Computed values

AlSi₂Zr₆ [P6̄2m] by PET-OMAD-S (machine-learned potential) -> wavenumber of the lowest-lying optical phonon at the Brillouin zone centre (negative if imaginary) 83.89 1/cm